Simulation summary

Formula & Space group & Theory & Result \\
\hline
MgZr3Pd4 & I4/mmm & r²SCAN & magnetic moment 0.00 μB per formula unit \\
Ba$_{2}$SrTi$_{2}$S$_{6}$ & I4/mmm & HSE & net magnetic moment 0.00 μB per formula unit \\